Task: estimate the GGA-PBEsol result for beta-trisilicon tetranitride.
Answer: cell volume V (14 atoms) 146.5 Å³ and volume per atom 10.47 Å³

Q: What does GGA-PBE give for Ba2LaTaO6 (No. 38)?
A: The cell volume is 368.2 Å³ and the number of atoms in the cell is 20.

Task: estimate the GGA-PBEsol result for Cu2CdSiS4 (No. 31).
Answer: unit cell volume (Z = 2) 298.4 Å³

Q: What does r²SCAN give for Ni5PdAl2 (No. 139)?
A: The cell volume V (Z = 2) is 186.0 Å³.

Task: estimate the r²SCAN result for YCr2O6 (No. 162).
Answer: conventional cell volume (9 atoms) 101.2 Å³ and volume per atom 11.24 Å³

Q: What does revTPSS give for hexagonal diamond elemental silicon (No. 194)?
A: The conventional cell volume (4 atoms) is 80.36 Å³.

Task: estimate the r²SCAN result for Ni2IrPt2 (R-3m).
Answer: cell volume (hexagonal axes) 203.1 Å³ and number of atoms in the cell 15

Task: estimate the GGA-PBEsol result for ZrScAg5Hg (No. 38).
Answer: unit cell volume (Z = 2) 293.3 Å³

Q: What does PET-MAD-S 1.6 (machine-learned potential) give for Ga6P5As (P3m1)?
A: The conventional cell volume is 247.8 Å³ and the number of atoms in the cell is 12.

Task: estimate the SevenNet-0 (machine-learned potential) result for 4H-ZnS (P63mc).
Answer: cell volume V 162.0 Å³ and number of atoms in the cell 8

Q: What does MACE-MPA-0 (machine-learned potential) give for ordered Mg0.2Hg0.4Zn0.4O (No. 12)?
A: The cell volume V (20 atoms) is 244.9 Å³ and the volume per atom is 12.25 Å³.

Q: What does AM05 give for ordered NiVSi1.5Ge0.5 (No. 99)?
A: The volume of the unit cell is 96.46 Å³ and the number of atoms in the cell is 8.

Q: What does B3LYP+SOC give for Rb2CdF2Br2 (No. 139)?
A: The unit cell volume (14 atoms) is 385.8 Å³ and the volume per atom is 27.56 Å³.

Q: What does PET-OMAD-S (machine-learned potential) give for MgSrCu2 (No. 194)?
A: The volume of the conventional unit cell is 178.7 Å³, the number of atoms in the cell is 8 and the volume per atom is 22.34 Å³.

Q: What does MS-B86bl give for MnPd2Li (No. 225)?
A: The conventional cell volume (16 atoms) is 225.3 Å³.

Q: What does r²SCAN give for CuAu5Zn8 (I-4)?
A: The cell volume (28 atoms) is 444.9 Å³.